Calculated properties

Calculations on BaBiTeO6 (space group P312) with HSE06 yield a sizes of the largest moments within atomic spheres (Bi) of 0.14 μB and a sizes of the largest moments within atomic spheres (O) of 0.13 μB.

With HSE06, we obtain for O incorporated on the N sublattice (O_N) in YSc2N3 (space group P-3m1) (crystallographic site 2d, x/a = 1/3, y/b = 2/3, z/c = 0.82) a transition level above valence band (+1/0) of 0.91 eV and a transition level below conduction band (+1/0) of 0.00 eV.

With r2SCAN and r2SCAN+rVV10, we obtain for AsPS3 (space group Ima2) an electronic permittivity of 4.92, an ionic permittivity of 1.88, a refractive index of 2.22, a birefringence of 0.538, a reflectance below the gap of 0.143 and an electronic polarisability of 18.4 Å³ per formula unit.

Calculations on SrLaNiRuO6 (space group Pc) with r2SCAN+U yield an electrons per atom (filled shells, Ru 4d) of 5.6, a band centre from the valence band top (filled shells, Ru 4d) of -4.11 eV, an electrons per atom (filled shells, O 2p) of 5.0 and a band centre from the valence band top (filled shells, O 2p) of -2.75 eV.

With r2SCAN+U, we obtain for ScIn2VO6 (space group R3) a shear modulus of 54.8 GPa, a Young's modulus of 150 GPa, a Poisson ratio of 0.37, a density of 5.93 g/cm³, a hydrostatic bulk modulus of 185 GPa and a universal anisotropy index of 1.4.

Calculations on Zr3Pd3Sb4 (space group I-43d) with r2SCAN yield a field gradient Vzz (Zr) of 2.15 ×10²¹ V/m², a field gradient's asymmetry (Zr) of 0.00, a quadrupole coupling size (Zr) of 9.15 MHz, a highest NQR line (Zr) of 2.74 MHz, a field gradient Vzz (Sb) of -11.6 ×10²¹ V/m² and a field gradient's asymmetry (Sb) of 0.00.

Calculations on Ba2Mg12Ge7 (space group P-3) with r2SCAN yield a mean Bader charge (Ba) of 1.22 e, a mean Bader charge (Mg) of 1.51 e and a mean Bader charge (Ge) of -2.94 e.

With PBEsol, we obtain for Zr4O2SbS (space group P-6m2) (under +0.75% shear between [0001] and [1-100]) a computed band gap of 0.00 eV.

Calculations on CuInSnSe4 (space group I-4) with r2SCAN+rVV10 and r2SCAN yield a mean electronic permittivity of 9.21.

Calculations on NaIn3Cr2Cl9 (space group C2/m) with r2SCAN+U+rVV10 yield an energy above hull of 49 meV/atom and a density of 3.58 g/cm³.

With r2SCAN, we obtain for Am9O16 (space group P-1) a computed band gap with spin-orbit coupling of 0.00 eV.

With r2SCAN, we obtain for Rb2LiRhH6 (space group P-3m1) a distance to the next valence band of 0.00 eV.

With r2SCAN, we obtain for ordered PbZr0.2Ti0.8O3 (space group Cmm2) a mean Bader charge (Pb) of 1.42 e, a mean Bader charge (Zr) of 2.63 e, a mean Bader charge (Ti) of 2.29 e and a mean Bader charge (O) of -1.26 e.

Calculations on Ba8PdPt4 (space group Cm) with r2SCAN yield a resistivity times mean free path along worst axis of 69.8 ×10⁻¹⁶ Ω m².

With r2SCAN, we obtain for the 119Sn Mössbauer parameters of La4FeSn (space group P-1) an isomer shift against CaSnO3 or SnO2 (Sn) of 1.87 mm/s, a quadrupole splitting (Sn) of -0.67 mm/s, a field gradient Vzz (Sn) of 7.22 ×10²¹ V/m² and a field gradient's asymmetry (Sn) of 0.87.

With r2SCAN, we obtain for lanthanum disilicate (space group C2/m) a distance to the next valence band of 0.10 eV.

With r2SCAN+U, we obtain for CaCoF5 (space group C2/c) an electron density of states mass of 25 m_e, an effective density of conduction states at 300 K of 3.1e+21 per cm³, a distance to the next conduction band of its spin of 0.00 eV, a hole mass of 4.7 m_e, a hole density of states mass of 11 m_e and an effective density of valence states at 300 K of 9.4e+20 per cm³.

With r2SCAN with HSE06 band edges, we obtain for a P self-interstitial (P_i) in Ca3InP3 (space group Pnma) (remark: further charges may be stable) a transition level above valence band (+3/+2) of 0.24 eV, a transition level below conduction band (+3/+2) of 1.43 eV, a transition level above valence band (+2/+1) of 0.26 eV, a transition level below conduction band (+2/+1) of 1.42 eV, a transition level above valence band (+1/0) of 0.64 eV and a transition level below conduction band (+1/0) of 1.03 eV.

With r2SCAN, we obtain for PrEr3S6 (space group P2_1/m) a rms displacement along one axis at 0 K (Pr) of 0.035 Å, a rms displacement along one axis at 0 K (Er) of 0.034 Å and a rms displacement along one axis at 0 K (S) of 0.050 Å.

With r2SCAN, we obtain for the (100) surface of MgHfZrPd (space group P4mm) (ending in MgHf over ZrPd and, on the other side, ending in ZrPd over MgHf) a mean surface energy of 1.82 J/m² and a mean tensile surface stress averaged over directions of 1.9 N/m.

Calculations on K3Ac(PO4)2 (space group P21/m) with r2SCAN yield an electrons per atom (filled shells, K 3p) of 6.0, a band centre from the valence band top (filled shells, K 3p) of -11.59 eV, an electrons per atom (filled shells, Ac 6d) of 1.1, a band centre from the valence band top (filled shells, Ac 6d) of -3.37 eV, an electrons per atom (filled shells, Ac 5f) of 0.4 and a band centre from the valence band top (filled shells, Ac 5f) of -2.59 eV.

With PET-OMat-S (machine-learned potential), we obtain for Ir5RhSi4 (space group C2/m) (+3.6% equibiaxial strain in (001), other strain components zero) a lowest optical phonon at the zone centre (negative if imaginary) of 58.37 cm⁻¹.

With r2SCAN, we obtain for X2-erbium monosilicate a nearest neighbours (Si–O) of 1.61 Å and a nearest neighbours (Er–O) of 2.17 Å.

With r2SCAN, we obtain for Sc3AgN (space group C2/c) a net moment of 0.00 μB per atom.